{"formula": "Mg6Rh5In", "sg": "Immm, no. 71", "xc": "r²SCAN", "formation energy [eV atom⁻¹]": -0.5}